Simulation summary

Within r²SCAN, TiNb (P4/nmm) is found to have a cell volume (Z = 2) of 70.29 Å³.

CaLa2VO6 (R-3) was studied in HSE, where its volume of the conventional unit cell (hexagonal axes) equals 397.1 Å³ and its number of atoms in the cell equals 30.

Within r²SCAN, ScRu6Ga5 (Immm) is found to have a unit cell volume of 334.8 Å³, a number of formula units Z of 2 and a volume per atom of 13.95 Å³.

In3AlAs4 (Pmm2) was studied in r2SCAN+SOC, where its volume of the conventional unit cell equals 215.3 Å³, its number of formula units Z equals 1 and its volume per atom equals 26.91 Å³.

Within GGA-PBEsol, ZrW2 (Fd-3m) is found to have a unit cell volume (Z = 8) of 435.4 Å³ and a volume per atom of 18.14 Å³.

Within LDA, BaSrZn2 (P4/mmm) is found to have a unit cell volume of 104.8 Å³, a number of formula units Z of 1 and a volume per atom of 26.19 Å³.

TaW7C8 (P-6m2) was studied in r²SCAN, where its conventional cell volume (Z = 1) equals 168.6 Å³ and its volume per atom equals 10.54 Å³.

Within r²SCAN, NaFe4Ge2 (P4_2/mnm) is found to have a unit cell volume of 211.1 Å³ and a number of formula units Z of 2.

Within r2SCAN+U, Na2SrWF8 (Pmmm) is found to have a conventional cell volume (Z = 1) of 159.2 Å³.

Co2NiAl3 (P4/mmm) was studied in EAM (force field), where its cell volume (6 atoms) equals 78.90 Å³.

CaPd2Ge2 (I4/mmm) was studied in r²SCAN, where its volume of the unit cell (Z = 2) equals 187.7 Å³.

Within r²SCAN, Nb3S (I-42m) is found to have a unit cell volume of 521.0 Å³, a number of atoms in the cell of 32 and a volume per atom of 16.28 Å³.